DFT results

When AGGS (#82) is calculated with DFT (r2SCAN), the largest Pockels coefficient is 4.59 pm/V, the largest n3r is 63.2 pm/V and the largest n3r over the permittivity along the field is 7.45 pm/V. When NaSr$_{2}$ (#139) is calculated with DFT (r2SCAN), the volume is 50.2 Å³/atom. We ran r2SCAN with HSE06 band edges on sulfur on the zinc site in CdZn$_{2}$S$_{3}$ (#9) (Wyck. 4a, frac. coords. 0.0 0.25 0.5, most defect-favoring growth limit) and found that its formation energy with Fermi level in mid gap is 2.31 eV. We ran r2SCAN0 on AlGeO$_{3}$ (#162) and found that its energy of formation is -2.52 eV/atom. We ran DFT (r2SCAN) on Fe$_{3}$Ni$_{12}$Ge (#123) (remark: metallic, and in good metals electrons carry most of the heat) and found that its bulk over shear modulus is 2.05, its longitudinal sound speed is 6.23 km/s, its transverse sound speed is 3.38 km/s, its mean sound speed is 3.77 km/s, its Debye temperature is 507 K and its minimum lattice thermal conductivity is 1.5 W/(m K). When AuSe6Cl2 (P-1) is calculated with r2SCAN+rVV10, the hole mass (at 13° from [10−1]) is 2.4 m_e, the hole mass (at 16° from [1−11]) is 2.5 m_e and the hole mass (at 25° from [111]) is 21 m_e. We ran r2SCAN with HSE06 band edges on a lithium dopant on a magnesium site in tilasite (CaMg(AsO$_{4}$)F) and found that its zero phonon line (electron capture at charge 0) is 4.49 eV, its relaxation energy (electron capture at charge 0) is 1.60 eV, its mean phonon energy (electron capture at charge 0) is 61 meV, its lower bound on the Huang Rhys factor (electron capture at charge 0) is 26.0, its classical barrier to nonradiative capture (electron capture at charge 0) is 1.30 eV and its emission peak if radiative (electron capture at charge 0) is 2.88 eV. We ran WC on Sc$_{3}$AgIr$_{2}$ (#164) and found that its density of states within about 0.4 eV of the Fermi level is 0.502 states/eV per atom. When Fe13Zn3 (Amm2) is calculated with PBEsol+DMFT at 600 K with a fixed double counting, paramagnetic, the paramagnet's gap by DMFT is 0.0 eV, the largest instantaneous local moment along one axis by DMFT is 2.45 μB and the paramagnet's largest lasting local moment along one axis by DMFT is 2.02 μB. We ran hybrid DFT (HSE06) on Sn$_{3}$Si$_{7}$ (#119) ((001) in-plane biaxial strain of -1.5%) and found that its volume is 23.5 Å³/atom. We ran r2SCAN+rVV10 on La$_{4}$SiPSe$_{2}$ (#10) and found that its resistivity times mean free path along worst axis is 31.5 ×10⁻¹⁶ Ω m². We ran r2SCAN+U on Li2FeAlO4 (I-4) and found that its shear modulus is 48 GPa and its Young's modulus is 122 GPa. When Ti$_{8}$Si$_{2}$Sb (#12) is calculated with DFT (r2SCAN), the electrons per atom (filled shells, Ti 3d) is 3.0, the band centre from the Fermi level (filled shells, Ti 3d) is -1.52 eV, the electrons per atom (filled shells, Si 3p) is 3.2, the band centre from the Fermi level (filled shells, Si 3p) is -3.20 eV, the electrons per atom (filled shells, Sb 5s) is 1.5 and the band centre from the Fermi level (filled shells, Sb 5s) is -10.66 eV. When K$_{4}$Na$_{2}$Pd(HIO$_{6}$)$_{2}$·8H$_{2}$O (#2) is calculated with DFT (r2SCAN), the electron mass (at 15° from a) is 0.89 m_e, the electron mass (at 11° from b) is 0.94 m_e and the electron mass (at 12° from the normal to the ab plane) is 1.2 m_e. We ran r2SCAN with HSE06 band edges on the IrGe/CdSe (0001) contact (remark: this method failed a lab check: a barrier's change between two contacts on one III–V crystal; this method failed a lab check: a barrier's change between two nitrides or other such compounds on Si or Ge) and found that its electron barrier is -0.18 eV and its hole barrier is 1.59 eV. We ran DFT-PBEsol on silicon carbide (#156) and found that its lowest optical phonon at the zone centre (negative if imaginary) is 163.0 cm⁻¹. We ran DFT (r2SCAN) on Li2Eu5O8 (C2/m) and found that its electrons per atom (filled shells, Eu 5d) is 1.2, its band centre from the Fermi level (filled shells, Eu 5d) is -3.48 eV, its electrons per atom (filled shells, Eu 4f) is 6.4, its band centre from the Fermi level (filled shells, Eu 4f) is -1.14 eV, its electrons per atom (filled shells, O 2p) is 4.9 and its band centre from the Fermi level (filled shells, O 2p) is -2.96 eV. When LaCoCuGe$_{2}$ (#119) is calculated with r2SCAN+SOC, the spin magnetisation is 0.22 T. When Fr$_{6}$H$_{5}$I (#12) is calculated with r2SCAN+rVV10, the field gradient Vzz (I) is -0.91 ×10²¹ V/m², the field gradient's asymmetry (I) is 0.90, the quadrupole coupling size (I) is 15.1 MHz and the highest NQR line (I) is 4.05 MHz. When Al on Sn's site next to N on O's site in rutile SnO2 (P42/mnm) is calculated with hybrid DFT (HSE06) (remark: Al_Sn–N_O(+3) has rearranged away from the named sites), the metastable transition level above valence band (+3/+2) is 2.11 eV and the metastable transition level below conduction band (+3/+2) is 0.74 eV. When SrCu$_{3}$P$_{2}$ (#12) is calculated with DFT (r2SCAN), the states at the Fermi level is 0.20 per eV per atom. We ran r2SCAN+rVV10 on MgCd$_{5}$As$_{2}$Cl$_{6}$ (#164) and found that its energy of formation is -1.12 eV/atom. We ran r2SCAN shifted to the HSE06 gap on Li$_{2}$Mg$_{3}$PaSe$_{6}$ (#12) and found that its refractive index at long wavelengths is 2.31, its electronic permittivity is 5.33, its refractive index at 589 nm is 2.39, its birefringence at long wavelengths is 0.030, its birefringence at 589 nm is 0.035 and its onset of direct absorption at 1 per μm is 3.18 eV. When BaSn$_{2}$S$_{3}$ (#15) is calculated with DFT (r2SCAN), the hole mass (harmonic mean over directions) is 0.940 m_e.